We ran r²SCAN on V2Ru3Ga (P4/mmm) and found that its C_abs/V of a small sphere in water (400–700 nm) is 6.5 μm²/μm³ and its C_abs/V of a small sphere in water (700–1350 nm) is 2.7 μm²/μm³.

When RuOCl2 (Immm) (for T = 300 K) is calculated with r2SCAN+rVV10 (remark: These force constants put the top of the spectrum at 860 cm⁻¹, where frozen waves give 912, so the fit is doubtful), the wavenumber below which modes carry 50% of the heat in a polycrystal with 100 nm grains is 118 cm-1 and the wavenumber below which modes carry 90% of the heat in a polycrystal with 100 nm grains is 364 cm-1.

We ran r2SCAN+rVV10 on Ba2AgN (R3m) and found that its stiffness coefficient c11 is 46.4 GPa, its stiffness coefficient c12 is 30.2 GPa, its stiffness coefficient c13 is 22.6 GPa, its stiffness coefficient c33 is 69.6 GPa, its stiffness coefficient c44 is 18.3 GPa and its stiffness coefficient c14 is 0.0 GPa.

We ran r²SCAN on CrCu4Sn (F-43m) and found that its avg. Bader vol. (Cr) is 12.5 Å3, its avg. Bader vol. (Cu) is 12.7 Å3 and its avg. Bader vol. (Sn) is 19.6 Å3.